Computed values

With PBEsol, we obtain for CuAlO2 (R-3m) a cell volume V (hexagonal axes, Z = 3) of 110.6 Å³. With r2SCAN, we obtain for CdZn4O5 (Cmc21) a cell volume V of 504.4 Å³ and a number of atoms in the cell of 40. Calculations on Ta2NiRu (Fm-3m) with r2SCAN yield a cell volume V of 241.3 Å³, a number of formula units Z of 4 and a volume per atom of 15.08 Å³. Calculations on Bi2Se2S (R3m) with r2SCAN+rVV10 yield a cell volume V (hexagonal axes) of 421.5 Å³, a number of formula units Z of 3 and a volume per atom of 28.10 Å³. With LAK, we obtain for K2Mg2PAs (P4mm) a cell volume V (6 atoms) of 153.9 Å³ and a volume per atom of 25.66 Å³. With HSE06, we obtain for Ta3IrGa5 (P-62m) a cell volume V (Z = 1) of 142.1 Å³. With MACE-MPA-0+D3(BJ) (machine-learned potential), we obtain for Zn3Bi2S2Cl8 (C2/m) a cell volume V (Z = 2) of 711.1 Å³. With PBEsol, we obtain for Al2PAs (R-3m) a cell volume V (hexagonal axes) of 203.7 Å³ and a number of atoms in the cell of 12. With r2SCAN+rVV10, we obtain for K2SnBr6 (P21/c) a cell volume V of 575.5 Å³ and a number of atoms in the cell of 18. With SevenNet-l3i5 (machine-learned potential), we obtain for ZnCu2SiS4 (Pmn2_1) a cell volume V (Z = 2) of 293.4 Å³. With r2SCAN+rVV10, we obtain for KNaSe (Pnma) a cell volume V (12 atoms) of 328.7 Å³. With r2SCAN, we obtain for CrRh2Te4 (C2/m) a cell volume V (Z = 2) of 326.9 Å³. With r2SCAN, we obtain for Sc5AsSe5 (C2/m) a cell volume V (22 atoms) of 482.5 Å³. Calculations on Ga2PSb (C2/m) with BEEF-vdW yield a cell volume V of 169.2 Å³ and a number of formula units Z of 2. With PBEsol, we obtain for V2IrB2 (P4/mbm) a cell volume V (10 atoms) of 101.0 Å³ and a volume per atom of 10.10 Å³. With PBEsol, we obtain for CuZnTe2 (Pmc2_1) a cell volume V of 212.3 Å³, a number of formula units Z of 2 and a volume per atom of 26.54 Å³. Calculations on hcp Ru (P63/mmc) with PBE yield a cell volume V of 27.45 Å³ and a number of atoms in the cell of 2. Calculations on ThCoGe (Pnma) with r2SCAN yield a cell volume V of 230.2 Å³ and a number of atoms in the cell of 12. Calculations on FePt2Ni (Pmm2) with PET-OMat-S (machine-learned potential) yield a cell volume V of 55.17 Å³ and a number of formula units Z of 1. With HISS+SOC, we obtain for Cd2SeTe (P3m1) a cell volume V of 378.5 Å³ and a number of formula units Z of 3. With r2SCAN+rVV10, we obtain for Mg2SnBi (Cmcm) a cell volume V of 431.5 Å³ and a number of formula units Z of 4. With PBE, we obtain for SnWO5 (Pmc2_1) a cell volume V of 253.6 Å³, a number of atoms in the cell of 14 and a volume per atom of 18.11 Å³. Calculations on TaNbV3 (Cm) with PBEsol yield a cell volume V of 148.9 Å³ and a number of atoms in the cell of 10. With vdW-DF, we obtain for In2Ga3As5 (C2) a cell volume V of 557.1 Å³, a number of formula units Z of 2 and a volume per atom of 27.86 Å³. Calculations on CsCl-type CoAl with r2SCAN yield a cell volume V (Z = 1) of 22.76 Å³. With PBEsol, we obtain for CoNi2Zn (P4/mmm) a cell volume V (4 atoms) of 43.76 Å³. With SCAN, we obtain for Ta (Im-3m) a cell volume V of 35.11 Å³ and a number of atoms in the cell of 2. Calculations on TaNbO5 (Pm) with PBEsol yield a cell volume V of 96.28 Å³ and a number of formula units Z of 1. Calculations on NdZnAsO (P4/nmm) with HSE06 yield a cell volume V of 148.4 Å³ and a number of formula units Z of 2. Calculations on clinoenstatite (MgSiO3) (P2_1/c) with PBE yield a cell volume V (40 atoms) of 432.0 Å³. Calculations on SnVF4 (C2/c) with r2SCAN+U+rVV10 yield a cell volume V of 321.8 Å³, a number of formula units Z of 4 and a volume per atom of 13.41 Å³. With HSE06+D3, we obtain for (C2H8N)2(Br2)Br2 (C2/m) a cell volume V (Z = 2) of 619.3 Å³ and a volume per atom of 11.91 Å³.